DFT results

Calculations on L21 Ni$_{2}$TaAl with PBE+D3 yield a cell volume V of 207.8 Å³ and a number of atoms in the cell of 16.
Calculations on W$_{2}$Ni$_{3}$P in R$\bar{3}$m, no. 166 with r²SCAN yield a conventional cell volume (hexagonal axes) of 212.8 Å³ and a number of formula units Z of 3.
Calculations on Pr$_{2}$Sn$_{3}$Bi in Cmmm, no. 65 with r²SCAN yield a conventional cell volume of 358.8 Å³ and a number of formula units Z of 2.
With r²SCAN, we obtain for Pd$_{9}$Zn$_{9}$Si$_{2}$ in P2/m, no. 10 a volume of the conventional unit cell (40 atoms) of 567.2 Å³.
With r²SCAN, we obtain for AgCd$_{2}$CCl in P4/mmm, no. 123 a conventional cell volume of 92.15 Å³ and a number of formula units Z of 1.
With PET-OMat-S (machine-learned potential), we obtain for zinc-blende ZnS a unit cell volume of 161.7 Å³ and a number of formula units Z of 4.
Calculations on LiAg$_{2}$Ga$_{3}$O$_{6}$ in C2/m, no. 12 with r²SCAN yield a unit cell volume (Z = 2) of 279.2 Å³.
With PET-MAD-S 1.6 (machine-learned potential), we obtain for K$_{3}$InH$_{2}$F$_{4}$ in C2/m, no. 12 a volume of the unit cell (20 atoms) of 353.8 Å³.